Au$_{4}$NbMg$_{3}$ (P4/mmm, No. 123); SCAN; unit cell volume: 134.9 Å³; number of atoms in the cell: 8
AgKC$_{2}$ (P4/mmm, No. 123); r²SCAN; unit-cell volume: 95.77 Å³; number of formula units Z: 1; volume per atom: 23.94 Å³
InBa$_{3}$O (Pm$\bar{3}$m, No. 221); TM; unit cell volume: 162.7 Å³; number of atoms in the cell: 5
AlB2-type LuB$_{2}$ (P6/mmm, No. 191); PBEsol; cell volume V: 32.58 Å³; number of atoms in the cell: 3
YLiTeSe (R3m, No. 160); HSE06; unit cell volume (hexagonal axes, Z = 3): 308.2 Å³
AsSb$_{4}$P (Cm, No. 8); r2SCAN+D3(BJ); unit cell volume: 345.2 Å³; number of atoms in the cell: 12
Sc$_{2}$SbAsO$_{6}$ (R3m, No. 160); r2SCAN+D3(BJ); unit cell volume (hexagonal axes): 434.4 Å³; number of formula units Z: 3
spinel Al$_{5}$CuS$_{8}$; r2SCAN+rVV10; unit cell volume: 977.2 Å³; number of atoms in the cell: 56
alpha-Cs3Sb2Cl9 (P321); LDA; volume of the conventional unit cell (14 atoms): 415.1 Å³
LiMnVO4 (Cmcm); r2SCAN+U; volume of the unit cell: 316.4 Å³; number of atoms in the cell: 28
NiMg$_{4}$Te$_{4}$ (R3m, No. 160); r2SCAN+rVV10; unit cell volume (hexagonal axes): 797.6 Å³; number of formula units Z: 3
Li$_{2}$TeO$_{3}$ (Cc, No. 9); MACE-MPA-0 (machine-learned potential); volume of the unit cell (24 atoms): 311.2 Å³
V$_{4}$Am$_{3}$SrO$_{16}$ (P$\bar{4}$m2, No. 115); r²SCAN; conventional cell volume (Z = 1): 340.8 Å³
Ni$_{3}$Co$_{2}$Th (P6/mmm, No. 191); r²SCAN; conventional cell volume (18 atoms): 251.3 Å³
C14H8N2 (P21); rVV10 (remark: doubtful: two programs disagree under rVV10); cell volume V (Z = 2): 486.6 Å³
Fe$_{2}$LaAsN (Cmcm, No. 63); MACE-MPA-0 (machine-learned potential); cell volume: 289.1 Å³; number of atoms in the cell: 20
Al3PSbAs (Cm); r²SCAN; volume of the conventional unit cell (24 atoms): 577.6 Å³
HfPd$_{6}$Ge$_{4}$ (P$\bar{6}$m2, No. 187); PET-OMat-S (machine-learned potential); unit cell volume (11 atoms): 179.2 Å³
Zn$_{3}$RuCdCa (R3m, No. 160); PBEsol; unit cell volume (hexagonal axes): 302.7 Å³; number of formula units Z: 3
ZnBa$_{2}$Se$_{3}$ (Pnma, No. 62); r2SCAN+rVV10; cell volume (Z = 4): 707.3 Å³; volume per atom: 29.47 Å³
trigonal Hg6SSeTe4 (P3m1); Stillinger-Weber (force field); volume of the conventional unit cell: 373.6 Å³; number of formula units Z: 1
TaTi$_{2}$ (I4/mmm, No. 139); PBE; unit cell volume (Z = 2): 105.4 Å³; volume per atom: 17.56 Å³
Cd$_{2}$SeTe (R3m, No. 160); PET-MAD-S 1.6+D3(BJ) (machine-learned potential); unit cell volume (hexagonal axes): 377.0 Å³; number of formula units Z: 3
Ti2CdAu (P21/m); r²SCAN; unit cell volume: 283.1 Å³; number of formula units Z: 4
TiGe (P63/mmc); PBEsol; unit cell volume: 83.42 Å³; number of atoms in the cell: 4; volume per atom: 20.86 Å³
GaFeMgO$_{4}$ (Imma, No. 74); r²SCAN; volume of the conventional unit cell: 296.2 Å³; number of formula units Z: 4
beta-AgI (P6$_{3}$mc, No. 186); r²SCAN; volume of the unit cell: 142.3 Å³; number of formula units Z: 2
SnZrMoSe$_{6}$ (R3, No. 146); rVV10; unit cell volume (hexagonal axes, Z = 3): 691.8 Å³; volume per atom: 25.62 Å³
SiGe$_{9}$ (Imm2, No. 44); PBEsol; cell volume V: 453.1 Å³; number of formula units Z: 2
HBO$_{2}$ (Pca2$_{1}$, No. 29); r²SCAN; unit cell volume: 110.7 Å³; number of formula units Z: 4
RuLi$_{2}$O$_{3}$ (Immm, No. 71); MACE-MPA-0 (machine-learned potential); cell volume V: 109.4 Å³; number of atoms in the cell: 12
CuPt-ordered InGaSb2 (R3m); PBE; unit cell volume (hexagonal axes, 12 atoms): 399.3 Å³